First-principles data

Crystal	Space group	Functional	Result
AlMn₃V₂	P-3m1	DFT (r2SCAN)	spectral width of the hyperbolic region 0.00 eV; CIE 1976 a,b chroma 2; CIE 1976 lightness (L*) 77; a* (redness/greenness) -1; b* value 2; minimum plasma frequency over polarization directions 3.91 eV
triclinic HfZrO₄(001) [baddeleyite (001)] covered by AlP(110)	-	r2SCAN+rVV10 with HSE06 band edges	VBO (AlP relative to HfZrO₄) 2.04 eV; CBO (AlP relative to HfZrO₄) -1.07 eV
C₁₀H₁₂CdO₈	C2/c	r2SCAN+rVV10	bulk elastic modulus 22 GPa
Cu₈Au	I4/mmm	EAM (force field)	elastic modulus C44 83.25 GPa; ν (Hill average) 0.362; v_L (polycrystal) 4.871 km/s; polycrystalline transverse sound velocity 2.267 km/s; θ_D^el 329.4 K